Calculations on hexagonal NaTi3Sb5 (space group P6/mmm, hexagonal) with r2SCAN+rVV10 yield a unit cell volume of 240.0 Å³ and a number of formula units Z of 1.

Calculations on trigonal PbHgSe2 (space group P3m1, trigonal) with PET-MAD-S 1.6 (machine-learned potential) yield a unit cell volume of 120.9 Å³ and a number of atoms in the cell of 4.

With HSE12, we obtain for tetragonal CdHg3Tl4Cl4 (space group I-42m, tetragonal) a unit cell volume of 755.8 Å³, a number of formula units Z of 2 and a volume per atom of 31.49 Å³.

Calculations on In3Al2P3As2 (space group Imm2) with GFN1-xTB (tight binding) yield a unit cell volume (20 atoms) of 491.6 Å³ and a volume per atom of 24.58 Å³.

With r2SCAN+rVV10, we obtain for cubic SnPo (space group Fm-3m, cubic) a unit cell volume of 269.7 Å³, a number of atoms in the cell of 8 and a volume per atom of 33.71 Å³.

With r2SCAN meta-GGA, we obtain for Mg5Rh6Bi (space group Cmmm) a unit cell volume of 367.7 Å³ and a number of atoms in the cell of 24.

Calculations on orthorhombic Cu5Hg2Al (space group Fmmm, orthorhombic) with PET-OMAD-S (machine-learned potential) (remark: doubtful) yield a unit cell volume of 442.7 Å³ and a number of atoms in the cell of 32.

Calculations on tetragonal Pd5Ag (space group P4/mmm, tetragonal) with DFT (PBEsol) yield a unit cell volume of 89.23 Å³ and a number of atoms in the cell of 6.

Calculations on monoclinic Hf3Ta2O11 (space group P21/c, monoclinic) with HSE06 hybrid DFT yield a unit cell volume (64 atoms) of 664.3 Å³ and a volume per atom of 10.38 Å³.

With HSEsol, we obtain for tetragonal Ta4Pt2CoNiCu4Al4 (space group I-42m, tetragonal) a unit cell volume (32 atoms) of 443.8 Å³ and a volume per atom of 13.87 Å³.

With HSE06 hybrid DFT, we obtain for tetragonal Ag8Ga (space group I4/mmm, tetragonal) a unit cell volume (Z = 2) of 315.6 Å³.

With r2SCAN+U, we obtain for triclinic Mg2MnMoO6 (space group P1, triclinic) a unit cell volume (Z = 1) of 105.1 Å³.

Calculations on magnesite (MgCO3) with r2SCAN meta-GGA yield a unit cell volume (hexagonal axes) of 276.9 Å³ and a number of formula units Z of 6.

Calculations on orthorhombic Cd4Te3Se (space group Pmm2, orthorhombic) with r2SCANh yield a unit cell volume of 267.0 Å³ and a number of atoms in the cell of 8.

Calculations on tetragonal ThZnSbN (space group P4/nmm, tetragonal) with r2SCAN meta-GGA yield a unit cell volume (Z = 2) of 169.6 Å³.

With DFT (PBEsol), we obtain for tetragonal AlNbO4 (space group I-4m2, tetragonal) a unit cell volume of 136.9 Å³ and a number of atoms in the cell of 12.

Calculations on Nb4Ru2NiAl9 (space group P4mm) with r2SCAN meta-GGA yield a unit cell volume (Z = 1) of 243.1 Å³ and a volume per atom of 15.19 Å³.

With DFT (PBEsol), we obtain for monoclinic PbSc2ZrO6 (space group P21/c, monoclinic) a unit cell volume (20 atoms) of 292.4 Å³ and a volume per atom of 14.62 Å³.

Calculations on rhombohedral NiCr2ZrO6 (space group R-3, rhombohedral) with r2SCAN+U yield a unit cell volume (hexagonal axes) of 634.8 Å³, a number of formula units Z of 6 and a volume per atom of 10.58 Å³.

With optB86b-vdW, we obtain for B2 TiOs (space group Pm-3m) a unit cell volume of 29.12 Å³ and a number of formula units Z of 1.

Calculations on monoclinic Fe2CoPt3 (space group P2/m, monoclinic) with EAM (force field) yield a unit cell volume of 77.02 Å³ and a number of atoms in the cell of 6.

With r2SCAN+rVV10, we obtain for triclinic In4BiSb3S4 (space group P1, triclinic) a unit cell volume (Z = 1) of 355.0 Å³.

With r2SCAN meta-GGA, we obtain for rhombohedral SrAg4As2 (space group R-3m, rhombohedral) a unit cell volume (hexagonal axes) of 440.6 Å³, a number of formula units Z of 3 and a volume per atom of 20.98 Å³.

Calculations on NiAg2Cu4 (space group R3m) with EAM (force field) yield a unit cell volume (hexagonal axes) of 285.8 Å³, a number of formula units Z of 3 and a volume per atom of 13.61 Å³.